Calculated properties

Calculations on TaTiW4 (space group No. 12) with DFT-r2SCAN yield a unit-cell volume (12 atoms) of 195.2 Å³.
With MACE-MPA-0 (machine-learned potential), we obtain for CoPtAgAl (space group No. 216) a unit-cell volume (Z = 4) of 233.4 Å³ and a volume per atom of 14.59 Å³.